Antisite P on the Ga sublattice in CuAu-type InGaP2 (Δμ at the growth limit of lowest defect ΔHf) was studied in r2SCAN with HSE06 band edges, where its formation energy with the Fermi level at midgap equals 1.79 eV.
Within r2SCAN with HSE06 band edges, an In vacancy defect in Li4InAsO6 in C2, monoclinic (Δμ at the growth limit of lowest defect ΔHf) (remark: further charges may be stable) is found to have a formation energy with the Fermi level at midgap of 2.35 eV.
Within r2SCAN with HSE06 band edges, F vacancy in SrZrF6 in Cmme (site 16o at 0.19 0.13 0.74, in the growth that favours it most) is found to have a formation energy with the Fermi level at midgap of -1.60 eV.
A Mg interstitial in MgZnSe2 in Pna21, orthorhombic (Δμ at the growth limit of lowest defect ΔHf) was studied in r2SCAN+rVV10 with HSE06 band edges (remark: further charges may be stable), where its formation energy with the Fermi level at midgap equals 1.57 eV.
Within r2SCAN with HSE06 band edges, O at the S position in RbBS3 in P21/c, monoclinic (4e site at (0.06, 0.7, 0.87), most favorable growth conditions for the defect) (remark: further charges may be stable) is found to have a formation energy with the Fermi level at midgap of 0.68 eV.
Within r2SCAN+rVV10 with HSE06 band edges, a Se vacancy defect in Cu2CdSnTeSe3 in Cm, monoclinic (2a site (0.88, 0, 0.77), most favorable growth conditions for the defect) (remark: further charges may be stable) is found to have a formation energy with the Fermi level at midgap of 1.20 eV.
F at the O position in monoclinic silver carbonate (Wyckoff 4f, x = 0.29, y = 0.63, z = 0.41, chemical potentials from the competing phases the host would decompose into) was studied in r2SCAN with HSE06 band edges (remark: further charges may be stable), where its formation energy with the Fermi level at midgap equals 1.70 eV.
Within r2SCAN+rVV10 with HSE06 band edges, an Ag vacancy defect in Ba2AgSb in Fm-3m, cubic (Δμ at the growth limit of lowest defect ΔHf) is found to have a formation energy with the Fermi level at midgap of -0.17 eV.